Computed values

| crystal | symmetry | system | method | remark | result | experimental value |
|---|---|---|---|---|---|---|
| Ga3AgAs2Se2 | P-4m2 | fluorine substituting for selenium (FSe) | HSE06 | - | ε(+1/−1) − Ev 0.70 eV; Ec − ε(+1/−1) 0.24 eV | - |
| MnRb2Te2 | Ibam | temp. 300 K | r2SCAN+rVV10 | - | lattice thermal conductivity (κl) along [100] 0.69 W/(m·K); κL,b 0.57 W/(m·K); c-axis phonon thermal conductivity kph 1.3 W/(m·K) | - |
| PdFeHf2Sb2 | I-42d | - | r2SCAN | - | elastic shear modulus 71.8 GPa; Young's modulus of elasticity 185 GPa; Poisson ratio 0.29; ρ 10.7 g/cm3; incompressibility K 145 GPa; elastic anisotropy (universal index) 0.01 | - |
| Li2DyYS4 | P2/m | - | r2SCAN | - | distance between the nearest dysprosium and sulfur atoms 2.73 angstrom; distance between the nearest lithium and sulfur atoms 2.73 angstrom; distance between the nearest yttrium and sulfur atoms 2.73 angstrom | - |
| Y6CSe3S2 | C2/m | - | r2SCAN | - | carbon electric field gradient (Vzz) 0.08 ×10²¹ V/m²; electric field gradient asymmetry η at the carbon nucleus 0.43; sulfur electric field gradient (Vzz) -0.76 ×10²¹ V/m²; electric field gradient asymmetry η at the sulfur nucleus 0.06; abs(CQ) for S 1.28 MHz; highest S NQR frequency 0.640 MHz | - |
| Pb5STe4 | C2/m | (110) surface, 8.5 Å slab | r2SCAN+rVV10+SOC | doubtful: it includes the strain energy of another functional's geometry | γ_surf 0.42 J/m2 | - |
| MgZn3F8 | Immm | - | TM | doubtful | orientationally averaged effective hole mass (harmonic average) 2.424 m_e | - |
| Pt2GaAl3 | Pmc21 | - | r2SCAN | - | plasma frequency ωp 5.23 eV; vF,rms 7.22 ×10⁵ m/s; ρλ 14.4 ×10⁻¹⁶ Ω m²; minimum plasma frequency 4.96 eV; ωp,max 5.63 eV; best-axis ρλ 13.2 ×10⁻¹⁶ Ω m² | - |
| Y3Cu4Ge4 | Immm | - | r2SCAN | - | real relative permittivity (n² − k²) at 633 nm 6.9; imaginary part of the dielectric function at 633 nm 18 | - |
| Al3Ga2Sr | C2/m | - | r2SCAN | - | interband ε2 at 3 eV 18; interband ε2 at 5 eV 4.0 | - |
| CuFe3N | Pm-3m | - | r2SCAN | - | ρ 7.51 g/cm3 | - |
| Ti5Zr | P-62m | - | r2SCAN | - | free-carrier plasma energy without interband screening 3.25 eV; unscreened plasma energy (minimum over polarisation directions) 3.11 eV; first (lowest) plasmon energy 9.31 eV; −Re(ε)/Im(ε) at a wavelength of 633 nm 0.00; solar absorptance at zero transmittance 39 %; fraction of daylight transmitted by a 10-nm-thick film 16 % | - |
| defect chalcopyrite Ga2ZnSe4 | - | - | r2SCAN | - | mean Bader effective charge QB of Zn 0.82 e; mean Bader effective charge QB of Ga 1.08 e; mean Bader effective charge QB of Se -0.74 e | - |
| inverse spinel In2MgO4 | Imma | holes | r2SCAN + SOC | - | 900 K Seebeck coefficient when doped to 1e+18 carriers per cubic centimeter 890 uV/K; 900 K Seebeck coefficient when doped to 1e+19 carriers per cubic centimeter 692 uV/K; 900 K Seebeck coefficient when doped to 1e+20 carriers per cubic centimeter 494 uV/K; 900 K Seebeck coefficient when doped to 1e+21 carriers per cubic centimeter 296 uV/K | - |
| Bi2LaLi3 | P-3m1 | temp. 300 K | r2SCAN | - | median free path ℓ of the phonons that carry heat 41 nm; median velocity of the phonons responsible for heat conduction 1.7 km s⁻¹; median lifetime of heat-carrying phonons 23 ps | - |
| TiRhGe | P-62m | - | r2SCAN | - | distance between the nearest rhodium and germanium atoms 2.45 angstrom; distance between the nearest titanium and germanium atoms 2.70 angstrom | - |
| GeSi7 | I-42m | - | PBEsol | - | V/N 20.3 Å³/atom | - |
| Fe12CrGe3 | Pm-3m | - | r2SCAN | - | real relative permittivity (n² − k²) at 633 nm -11; imaginary part of the dielectric function at 633 nm 33 | - |
| Cu3La2Si5 | Ibam | - | r2SCAN | - | CIELAB lightness 80; CIE a* 0.00; yellowness (b*) 2; C*ab 2 | - |
| Mo4Gd2O15 | P-1 | - | r2SCAN+U | - | elastic shear modulus 33 GPa; Young's modulus of elasticity 84 GPa | - |
| amorphous Al3O3N | - | Ni on Al's site | HSE06 | this method failed its lab check in oxides; a learned potential made the glass; the carrier often lies away from the defect | site-to-site spread (1σ) of the (+1/0) transition level above the valence band maximum 0.51 eV | - |
| TlLuSe2 | R-3m | at 600 K | r2SCAN+rVV10 | - | median free path ℓ of the phonons that carry heat 3.9 nm; median velocity of the phonons responsible for heat conduction 1.5 km s⁻¹; median lifetime of heat-carrying phonons 2.8 ps | - |
| AlNi4La2Ge3 | P-4m2 | - | r2SCAN | - | abs(CQ) for Al 6.74 MHz; highest Al NQR frequency 2.02 MHz | - |
| Co12Fe5Y2 | R-3m | - | r2SCAN + SOC | - | MCA constant 2.73 MJ/m³; magnetic anisotropy ΔE 0.25 meV per magnetic atom; μ₀H_K 4.4 T; κ (magnetic hardness) 1.19; theoretical maximum energy product 485 kJ/m³; net spin magnetization 1.56 T | - |
| CdSe | R3m | - | r2SCAN+rVV10 | - | effective mass of electrons 0.10 m_e | CdSe (phase not stated): electron mass = 0.13 m_e (300 K, zincblende and wurtzite not distinguished) |
| Co2NiS4 | Fd-3m | (110) surface, outermost layer NiCoS2, subsurface S and, on the other side, outermost layer S, subsurface Co | r2SCAN | - | average surface energy 1.18 J/m2; tensile surface stress averaged over both faces and all in-plane directions 0.5 N/m | - |
| Ho2Sb5 | P21/m | - | r2SCAN+rVV10 | - | real relative permittivity (n² − k²) at 633 nm 5.7; imaginary part of the dielectric function at 633 nm 25 | - |
| ZrHf2Mg | P4/mmm | - | r2SCAN | - | electronic density of states N(EF) with SO coupling 0.94 per eV per atom; cohesive energy with SOC 4.76 eV atom⁻¹ | - |
| Zn4BeTe5 | I-4m2 | - | HSE06 | - | computed band gap Eg 2.58 eV | - |
| YCa3S4 | Cmmm | - | r2SCAN | - | elastic shear modulus 48.5 GPa; Young's modulus of elasticity 118 GPa; Poisson ratio 0.22; ρ 3.13 g/cm3; incompressibility K 70.1 GPa; elastic anisotropy (universal index) 0.48 | - |
| InNbS3 | P21/m | +1% biaxial strain in the (100) plane | r2SCAN+D3(BJ) | - | lattice constant a 7.704 angstrom; b-axis length 3.386 angstrom; unit cell dimension c 8.187 angstrom; ρ 5.086 g/cm3; mean nearest-neighbour distance 2.621 angstrom; shortest bond length from Nb to its first coordination sphere 2.534 angstrom | - |
| Bi2ZnB2O7 | Pba2 | - | PBEsol | - | incompressibility 102 GPa | - |